Calculated properties

Compound	Symmetry	Theory	Remark	Result	experimental value
ordered Rb0.5Li0.5GeCl3	C2/c	r2SCAN+rVV10	-	energy above hull (E_hull) 55 meV/atom; cohesive energy 3.29 eV/atom; D_calc 2.79 g cm⁻³	-
LiFrS	P4/nmm	r2SCAN+rVV10	-	energy above hull (E_hull) 0.0 meV/atom; D_calc 5.41 g cm⁻³; ΔH_f (incl. SOC) -1.371 eV/atom	-
FeCdLi2Cl6	P1	r2SCAN+U	-	energy above hull (E_hull) 28 meV/atom; D_calc 3.17 g cm⁻³	-
AuCs6H2Br3	C2/m	r2SCAN+rVV10	-	energy above hull (E_hull) 62 meV/atom; cohesive energy 2.59 eV/atom; D_calc 4.08 g cm⁻³; ΔH_f (incl. SOC) -1.110 eV/atom	-
InCl2F	Immm	r2SCAN+rVV10	-	energy above hull (E_hull) 4 meV/atom; cohesive energy 3.46 eV/atom; D_calc 3.84 g cm⁻³	-
Cs3LaDy2Se6	C2/m	r2SCAN+rVV10	4f levels left out	energy above hull (E_hull) 8 meV/atom; D_calc 5.59 g cm⁻³	-
LaSrSbTe	R3m	r2SCAN+rVV10	-	energy above hull (E_hull) 66 meV/atom; cohesive energy 4.58 eV/atom; D_calc 5.46 g cm⁻³; ΔH_f (incl. SOC) -1.713 eV/atom	-
C10H10N4	P-1	r2SCAN+rVV10	-	energy above hull (E_hull) 159 meV/atom; cohesive energy 5.03 eV/atom; D_calc 1.47 g cm⁻³	-
PmTlGeBr6	P312	r2SCAN+rVV10	4f levels left out	energy above hull (E_hull) 55 meV/atom; D_calc 4.70 g cm⁻³; ΔH_f (incl. SOC) -1.307 eV/atom	-
BaMgS2	Pmmn	r2SCAN+rVV10	-	energy above hull (E_hull) 18 meV/atom; cohesive energy 4.60 eV/atom; D_calc 3.72 g cm⁻³	-
lithium metaborate dihydrate (LiB(OH)4)	Pbca	r²SCAN	-	energy above hull (E_hull) 0.0 meV/atom; cohesive energy 4.51 eV/atom; D_calc 1.87 g cm⁻³	density 1.8 g/cm³ (298 K)
HfPm2Cs2Te6	C2/m	r2SCAN+rVV10	4f levels left out	energy above hull (E_hull) 28 meV/atom; D_calc 5.50 g cm⁻³; ΔH_f (incl. SOC) -1.451 eV/atom	-
NaP2Po	P21/m	r2SCAN+rVV10	-	energy above hull (E_hull) 21 meV/atom; cohesive energy 3.02 eV/atom; D_calc 4.68 g cm⁻³; ΔH_f (incl. SOC) -0.329 eV/atom	-
HgTl2I2F2	C2/m	r2SCAN+rVV10	-	energy above hull (E_hull) 5 meV/atom; cohesive energy 2.66 eV/atom; D_calc 7.70 g cm⁻³; ΔH_f (incl. SOC) -1.161 eV/atom	-
rock-salt CaTe	Fm-3m	r2SCAN+rVV10	-	energy above hull (E_hull) 0.0 meV/atom; cohesive energy 4.29 eV/atom; D_calc 4.35 g cm⁻³; ΔH_f (incl. SOC) -1.918 eV/atom	cohesive energy 3.43 eV per atom (heats of formation), density 4.33 g/cm³ (B1), formation enthalpy -263.6 kJ/mol (B1, 298.15 K)
CuLaBaTeSeS	Pnma	r2SCAN+rVV10	-	energy above hull (E_hull) 70 meV/atom; cohesive energy 4.89 eV/atom; D_calc 5.95 g cm⁻³; ΔH_f (incl. SOC) -1.747 eV/atom	-
PO2	P21/m	r2SCAN+rVV10	-	energy above hull (E_hull) 101 meV/atom; cohesive energy 5.00 eV/atom; D_calc 2.89 g cm⁻³	PO2 (phase not stated): density 2.54 g/cm³ (294 K, orthorhombic)
Li14P2O3N6	P-3	r²SCAN	-	energy above hull (E_hull) 0.0 meV/atom; cohesive energy 3.93 eV/atom; D_calc 2.21 g cm⁻³	-
ZnTiSnP3O12	R3c	r2SCAN+U	-	energy above hull (E_hull) 47 meV/atom; D_calc 3.80 g cm⁻³; ΔH_f (incl. SOC) -2.443 eV/atom	-
PuLi3O4	I4/mmm	r2SCAN+U	-	energy above hull (E_hull) 0.0 meV/atom; D_calc 6.62 g cm⁻³	PuLi3O4 (tetragonal): density 6.45 g/cm³
NaBaP3O9·3H2O	P-1	r²SCAN	-	energy above hull (E_hull) 35 meV/atom; cohesive energy 4.67 eV/atom; D_calc 2.75 g cm⁻³	density 2.771 g/cm³ (single crystal, X-ray density)
Nb2Rb4OS10	Pca21	r2SCAN+rVV10	-	energy above hull (E_hull) 1 meV/atom; cohesive energy 4.21 eV/atom; D_calc 3.20 g cm⁻³	-
K3InI6O18	P-1	r²SCAN	-	energy above hull (E_hull) 0.0 meV/atom; cohesive energy 3.11 eV/atom; D_calc 4.54 g cm⁻³; ΔH_f (incl. SOC) -0.824 eV/atom	-
MnRbSbTe3	P21/m	r2SCAN+rVV10	-	energy above hull (E_hull) 11 meV/atom; cohesive energy 3.05 eV/atom; D_calc 4.92 g cm⁻³; ΔH_f (incl. SOC) -0.607 eV/atom	-